compound	symmetry	method	result
Ga2Mg8Sn	C2/m, monoclinic	r²SCAN	interband imaginary permittivity ε″ at 3 eV 12; interband imaginary permittivity ε″ at 5 eV 1.8
CuIrZn2	I4/mmm, tetragonal	r²SCAN	interband imaginary permittivity ε″ at 0.5 eV 26; interband imaginary permittivity ε″ at 0.75 eV 26; interband imaginary permittivity ε″ at 1 eV 24; interband imaginary permittivity ε″ at 1.25 eV 23; interband imaginary permittivity ε″ at 1.5 eV 24; interband imaginary permittivity ε″ at 2 eV 18
ordered Hf0.5Ti0.5Ir3	P4/mmm, tetragonal	r²SCAN	interband imaginary permittivity ε″ at 0.5 eV 56; interband imaginary permittivity ε″ at 0.75 eV 30; interband imaginary permittivity ε″ at 1 eV 34; interband imaginary permittivity ε″ at 1.25 eV 36; interband imaginary permittivity ε″ at 1.5 eV 22; interband imaginary permittivity ε″ at 2 eV 22
Al5Ba2Ca3Si5	P-6m2, hexagonal	r²SCAN	interband imaginary permittivity ε″ at 0.5 eV 19; interband imaginary permittivity ε″ at 0.75 eV 11; interband imaginary permittivity ε″ at 1 eV 14; interband imaginary permittivity ε″ at 1.25 eV 12; interband imaginary permittivity ε″ at 1.5 eV 11; interband imaginary permittivity ε″ at 2 eV 7.4
Y3SnN2	P63/mmc	r²SCAN	interband imaginary permittivity ε″ at 3 eV 6.2; interband imaginary permittivity ε″ at 5 eV 7.2
Fe3Rh4Si	I4/mmm	r²SCAN	interband imaginary permittivity ε″ at 3 eV 21; interband imaginary permittivity ε″ at 5 eV 6.9
BaInIrZn2	P4/mmm, tetragonal	r²SCAN	interband imaginary permittivity ε″ at 3 eV 15; interband imaginary permittivity ε″ at 5 eV 7.3
alpha-MoB2	P6/mmm	r²SCAN	interband imaginary permittivity ε″ at 3 eV 9.9; interband imaginary permittivity ε″ at 5 eV 6.7
AgSe3Te2	Immm, orthorhombic	r2SCAN+rVV10	interband imaginary permittivity ε″ at 0.5 eV 131; interband imaginary permittivity ε″ at 0.75 eV 91; interband imaginary permittivity ε″ at 1 eV 49; interband imaginary permittivity ε″ at 1.25 eV 27; interband imaginary permittivity ε″ at 1.5 eV 24; interband imaginary permittivity ε″ at 2 eV 21
AsCoNi	P4/nmm, tetragonal	r²SCAN	interband imaginary permittivity ε″ at 0.5 eV 36; interband imaginary permittivity ε″ at 0.75 eV 38; interband imaginary permittivity ε″ at 1 eV 51; interband imaginary permittivity ε″ at 1.25 eV 37; interband imaginary permittivity ε″ at 1.5 eV 31; interband imaginary permittivity ε″ at 2 eV 21
AlCuSc2	Fm-3m, cubic	r²SCAN	interband imaginary permittivity ε″ at 0.5 eV 46; interband imaginary permittivity ε″ at 0.75 eV 9.9; interband imaginary permittivity ε″ at 1 eV 9.1; interband imaginary permittivity ε″ at 1.25 eV 15; interband imaginary permittivity ε″ at 1.5 eV 21; interband imaginary permittivity ε″ at 2 eV 16
GaNi2Ta2	Cmmm, orthorhombic	r²SCAN	interband imaginary permittivity ε″ at 0.5 eV 57; interband imaginary permittivity ε″ at 0.75 eV 38; interband imaginary permittivity ε″ at 1 eV 30; interband imaginary permittivity ε″ at 1.25 eV 30; interband imaginary permittivity ε″ at 1.5 eV 27; interband imaginary permittivity ε″ at 2 eV 23
RhSc5Zn4	P4/mmm, tetragonal	r²SCAN	interband imaginary permittivity ε″ at 0.5 eV 14; interband imaginary permittivity ε″ at 0.75 eV 8.7; interband imaginary permittivity ε″ at 1 eV 8.2; interband imaginary permittivity ε″ at 1.25 eV 15; interband imaginary permittivity ε″ at 1.5 eV 19; interband imaginary permittivity ε″ at 2 eV 14
SrRhPtGa2	P4/nmm	r²SCAN	interband imaginary permittivity ε″ at 3 eV 8.2; interband imaginary permittivity ε″ at 5 eV 4.9
Ga3RuSc3Si2	P-62m, hexagonal	r²SCAN	interband imaginary permittivity ε″ at 3 eV 20; interband imaginary permittivity ε″ at 5 eV 11
Al2Au4Ba3Zn2	P-3m1, trigonal	r²SCAN	interband imaginary permittivity ε″ at 0.5 eV 72; interband imaginary permittivity ε″ at 0.75 eV 38; interband imaginary permittivity ε″ at 1 eV 29; interband imaginary permittivity ε″ at 1.25 eV 18; interband imaginary permittivity ε″ at 1.5 eV 18; interband imaginary permittivity ε″ at 2 eV 13